Calculated properties

At the DFT-r2SCAN level, rhombohedral BaHfB$_{2}$O$_{6}$ (space group R$\bar{3}$) shows a cell volume V (hexagonal axes, 30 atoms) of 390.6 Å³.

According to PBE+U, melilite-type MnSr$_{2}$Ge$_{2}$O$_{7}$ has a unit cell volume of 380.2 Å³, a number of formula units Z of 2 and a volume per atom of 15.84 Å³.

At the DFT-r2SCAN level, AlGa3N2As2 (space group P3m1) shows a cell volume V (8 atoms) of 133.5 Å³.

At the DFT-r2SCAN level, orthorhombic GaRhZr (space group Amm2) shows a cell volume V of 101.1 Å³, a number of atoms in the cell of 6 and a volume per atom of 16.84 Å³.

According to DFT-r2SCAN, Chevrel-phase Mo$_{6}$YSe$_{8}$ has a unit cell volume (hexagonal axes, 45 atoms) of 927.0 Å³.

According to DFT-HSE06, rhombohedral LiNa$_{5}$O$_{6}$ (space group R32) has a unit cell volume (hexagonal axes, 36 atoms) of 439.0 Å³ and a volume per atom of 12.19 Å³.

According to DFT-r2SCAN, triclinic WRuCu$_{2}$O$_{6}$ (space group P1) has a unit cell volume (80 atoms) of 873.6 Å³.

At the DFT-r2SCAN level, orthorhombic CdRb$_{2}$O$_{2}$ (space group Pbcn) shows a cell volume (20 atoms) of 423.8 Å³ and a volume per atom of 21.19 Å³.

According to DFT-PBEsol, wurtzite indium antimonide (space group P6$_{3}$mc) has a unit-cell volume of 138.5 Å³, a number of atoms in the cell of 4 and a volume per atom of 34.63 Å³.

At the r²SCAN+rVV10 level, triclinic Au$_{4}$S (space group P$\bar{1}$) shows a unit cell volume (Z = 16) of 1529 Å³ and a volume per atom of 19.11 Å³.

According to DFT-r2SCAN, monoclinic CdMgSeS (space group Pc) has a cell volume (8 atoms) of 199.2 Å³ and a volume per atom of 24.90 Å³.

According to rev-vdW-DF2, tetragonal AgW$_{4}$ (space group I4/mmm) has a unit cell volume (10 atoms) of 161.6 Å³.

According to r²SCAN+rVV10, TlAg2CaCl8 (space group P2/m) has a volume of the unit cell (12 atoms) of 307.7 Å³.

At the MACE-MPA-0 (machine-learned potential) level, tetragonal CaFCl (space group P4/nmm) shows a conventional cell volume of 104.5 Å³ and a number of atoms in the cell of 6.

According to DFT-PBEsol, orthorhombic MoW$_{2}$ (space group Cmmm) has a cell volume of 186.9 Å³ and a number of formula units Z of 4.

According to DFT-PBEsol, orthorhombic Ag$_{10}$LaBa (space group Pmmm) has a unit cell volume of 260.7 Å³ and a number of formula units Z of 1.

According to PBE+U, tetragonal Cr$_{2}$MgSr$_{2}$O$_{7}$ (space group P$\bar{4}$2$_{1}$m) has a unit-cell volume (Z = 2) of 370.6 Å³ and a volume per atom of 15.44 Å³.

According to r²SCAN+U+rVV10, VOF4 (space group P21/m) has a unit cell volume of 314.6 Å³, a number of formula units Z of 4 and a volume per atom of 13.11 Å³.

At the r²SCAN+U level, V2F7 (space group C2/c) shows a volume of the conventional unit cell of 514.4 Å³ and a number of atoms in the cell of 36.

According to DFT-PBE, orthorhombic sodium ozonide (space group Imm2) has a volume of the unit cell of 114.1 Å³, a number of formula units Z of 2 and a volume per atom of 14.26 Å³.

According to DFT-PBEsol, tetragonal tetrapalladium sulfide (space group P$\bar{4}$2$_{1}$c) has a cell volume V of 144.2 Å³ and a number of formula units Z of 2.

According to DFT-PBEsol, fluorite-type Ga$_{2}$Au has a volume of the unit cell of 225.4 Å³ and a number of atoms in the cell of 12.

At the DFT (LDA) level, trigonal Ga$_{2}$TeSe (space group P3m1) shows a cell volume V (8 atoms) of 207.7 Å³.

At the OFR2 level, tetragonal InSr$_{2}$ (space group I4/mmm) shows a unit cell volume of 237.7 Å³, a number of atoms in the cell of 6 and a volume per atom of 39.61 Å³.